Simulation summary

Ca3Mo2O7 [Cmc21] | r²SCAN | maximum magnetic moment on an individual atom 0.87 μ_B | magnetisation μ0M 0.00 T | ferromagnetic stabilization energy relative to the lowest competing magnetic order -117 meV per magnetic atom